ZrSe2I2 [C2/m], nanosheet, thickness 1 layer by PET-MAD-S 1.6+D3(BJ) (machine-learned potential) => cleavage energy 0.25 J/m2
scandium monochloride [R-3m], nanosheet, 3-layer by rVV10 => cleavage energy 0.31 J/m2
BiSb3Se4Te2 [Cm], nanosheet, 2-layer by HSE06+D3 => cleavage energy 0.23 J/m2
Bi2Se2Te [R3m], nanosheet, 2-layer by HSE06+D3 => cleavage energy 0.26 J/m2
ordered ZrSe0.5Te1.5 [P-3m1], nanosheet, 2-layer by rVV10 => cleavage energy 0.43 J/m2
Ca2CdI6 [C2/m], nanosheet, 2-layer by PET-MAD-S 1.6+D3(BJ) (machine-learned potential) => cleavage energy 0.20 J/m2
V2Se3 [C2/m], nanosheet, 2-layer by r2SCAN+D3(BJ) => cleavage energy 0.50 J/m2
zirconium disulfide [R-3m], nanosheet, 3-layer by PET-OMat-S+D3(BJ) (machine-learned potential) => cleavage energy 0.42 J/m2
V2CdBr6 [C2/m], nanosheet, 2-layer by HSE06+D3 (remark: not the ground state) => cleavage energy 0.16 J/m2
PbZnSeTe [P3m1], nanosheet, thickness 1 layer by HSE06+D3 => cleavage energy 0.29 J/m2
ordered Hf0.5Zr0.5Se0.5Te1.5 [Cm], nanosheet, 2-layer by rVV10 => cleavage energy 0.42 J/m2
Zn2In2S5 [R3m], nanosheet, thickness 1 layer by BEEF-vdW => cleavage energy 0.55 J/m2